| Crystal | Symmetry | Case | Theory | Remark | Result | expt. |
|---|---|---|---|---|---|---|
| Ba2RuFeO6 (barium ruthenium iron oxide) | Fm-3m, no. 225 | +1.5% [111] uniaxial strain | PBEsol | - | density of states within about 0.2 eV of the Fermi energy 0.697 states/eV per atom; spin polarization around the Fermi energy 60.00 %; maximum local spin moment 3.738 μB; ΔE vs. the undeformed cell -2.943 meV per atom; uniaxial stress σ (positive in tension) 3.089 GPa | - |
| beta-cobalt monoaluminide | - | +1% equibiaxial strain in (111) | AM05 | - | density of states within about 0.2 eV of the Fermi energy 0.510 states/eV per atom; average electron speed at the Fermi level 3.043 10⁵ m/s; ΔE vs. the undeformed cell 3.072 meV per atom; average in-plane stress (σ_xx + σ_yy)/2 (tensile > 0) 4.362 GPa | - |
| AuHf4GeN2 | P-6m2, no. 187 | - | PBEsol | - | density of states within about 0.2 eV of the Fermi energy 0.354 states/eV per atom; polycrystalline shear modulus in the Voigt-Reuss-Hill approximation 90.42 GPa; E_Hill 233.8 GPa; elastic stiffness c11 288.3 GPa; elastic stiffness c12 124.2 GPa; elastic stiffness c13 137.0 GPa | - |
| yttrium dialuminide | P6/mmm, no. 191 | (0001) in-plane biaxial strain of +2%, no out-of-plane cell relaxation | HSE06 | - | density of states within about 0.2 eV of the Fermi energy 0.344 states/eV per atom; average electron speed at the Fermi level 6.915 10⁵ m/s; average in-plane stress (σ_xx + σ_yy)/2 (tensile > 0) 4.081 GPa | - |
| ZrIr2Si (zirconium iridium silicide) | - | (001)-oriented film, approximately 10 Å thick, indexed in the unit cell of the ordered structure | MS-PBEl | - | density of states within about 0.2 eV of the Fermi energy 0.610 states/eV per atom | - |
| Cd3Pb2SeTe4 | I4mm, no. 107 | at a pressure of 3 GPa | PBEsol | - | density of states within about 0.2 eV of the Fermi energy 0.208 states/eV per atom | - |
| TiW2Mn intermetallic | P4/nmm, no. 129 | - | PBEsol | - | density of states within about 0.2 eV of the Fermi energy 0.572 states/eV per atom | - |
| HfRhPtIn intermetallic | I-4m2, no. 119 | (100) facet, d_slab = 6.3 Å | PBEsol | - | density of states within about 0.2 eV of the Fermi energy 0.807 states/eV per atom | - |
| Au3SbSe4 | I-42m, no. 121 | - | HISS | - | density of states within about 0.2 eV of the Fermi energy 0.025 states/eV per atom | - |
| hexagonal tungsten monocarbide | P-6m2, no. 187 | +3% [11-20] uniaxial strain | LDA | - | density of states within about 0.2 eV of the Fermi energy 0.155 states/eV per atom; average electron speed at the Fermi level 5.334 10⁵ m/s; ΔE vs. the undeformed cell 16.03 meV per atom; uniaxial stress σ (positive in tension) 17.66 GPa | - |
| FeRu3 intermetallic | C2/m, no. 12 | - | LDA | not the ground state | density of states within about 0.2 eV of the Fermi energy 1.320 states/eV per atom; average electron speed at the Fermi level 3.782 10⁵ m/s; spin polarization around the Fermi energy -11.53 %; maximum local spin moment 1.688 μB | - |
| CoPtW2P4 (cobalt platinum tungsten phosphide) | P-3m1, no. 164 | in the unit cell of CoNiW2P4 | r2SCAN+rVV10 | - | density of states within about 0.2 eV of the Fermi energy 0.266 states/eV per atom | - |
| MnRu2Zn intermetallic | Fm-3m, no. 225 | - | SCAN | not the ground state; doubtful | density of states within about 0.2 eV of the Fermi energy 0.833 states/eV per atom; average electron speed at the Fermi level 3.409 10⁵ m/s; spin polarization around the Fermi energy 23.72 %; maximum local spin moment 3.165 μB | - |
| ScHfAl4 intermetallic | F-43m, no. 216 | - | PBEsol | - | density of states within about 0.2 eV of the Fermi energy 0.347 states/eV per atom; polycrystalline shear modulus in the Voigt-Reuss-Hill approximation 90.50 GPa; E_Hill 212.8 GPa; elastic stiffness c11 241.2 GPa; elastic stiffness c12 43.20 GPa; elastic stiffness c44 85.24 GPa | - |
| AlMo4 intermetallic | I4/m, no. 87 | - | LDA | - | density of states within about 0.2 eV of the Fermi energy 0.571 states/eV per atom | - |
| TaV6 | I4/mmm | on the lattice of TaNb6 | r2SCAN | - | density of states within about 0.2 eV of the Fermi energy 2.153 states/eV per atom; elastic stiffness c11 93.30 GPa; elastic stiffness c12 38.81 GPa; elastic stiffness c13 44.06 GPa; elastic stiffness c33 88.31 GPa; elastic stiffness c44 -12.34 GPa | - |
| TiCo2Pt intermetallic | P4/mmm, no. 123 | -0.75% equibiaxial strain in (001) | r2SCAN+rVV10 | doubtful | density of states within about 0.2 eV of the Fermi energy 0.507 states/eV per atom; average electron speed at the Fermi level 3.169 10⁵ m/s; spin polarization around the Fermi energy -89.27 %; maximum local spin moment 1.394 μB; ΔE vs. the undeformed cell 1.613 meV per atom; average in-plane stress (σ_xx + σ_yy)/2 (tensile > 0) -2.828 GPa | - |
| L12-ordered Pt3Cr | - | +0.75% equibiaxial strain in (001) | WC | - | density of states within about 0.2 eV of the Fermi energy 1.250 states/eV per atom; average electron speed at the Fermi level 2.863 10⁵ m/s; spin polarization around the Fermi energy 57.44 %; maximum local spin moment 2.698 μB | unstrained Pt3Cr (Pm-3m): ordered moment = 2.22 μB (for Cr, 300 K, ordered alloy) |
| TiNbRu2Co2 | Imm2 | - | MS-PBEl | - | density of states within about 0.2 eV of the Fermi energy 1.171 states/eV per atom | - |
| Nb4CrN5 (niobium chromium nitride) | I4/m, no. 87 | (001) facet, d_slab = 4.3 Å | HSE06 | - | density of states within about 0.2 eV of the Fermi energy 0.220 states/eV per atom; spin polarization around the Fermi energy -41.62 %; maximum local spin moment 3.213 μB | - |
| GeSi8C | R3m, no. 160 | in the unit cell of SnSi8C | rev-vdW-DF2 | - | density of states within about 0.2 eV of the Fermi energy 0.049 states/eV per atom | - |
| CsKTl2Pb2 intermetallic | P4mm, no. 99 | - | SCAN+rVV10 | doubtful | density of states within about 0.2 eV of the Fermi energy 0.315 states/eV per atom | - |
| ZrTiB4 | P6/mmm | (11-20) surface, 7.7 Å film | r2SCAN | - | density of states within about 0.2 eV of the Fermi energy 0.407 states/eV per atom | - |
| CuPdP (copper palladium phosphide) | P4/nmm, no. 129 | - | PBEsol | - | density of states within about 0.2 eV of the Fermi energy 0.537 states/eV per atom; polarization-averaged intraband plasma energy 5.627 eV; Drude ħω_p (ab-plane component) 5.894 eV; c-axis unscreened plasma energy 5.049 eV; ⟨ρλ⟩ (orientational average) 9.151 10⁻¹⁶ Ω m²; basal-plane ρλ 8.334 10⁻¹⁶ Ω m² | - |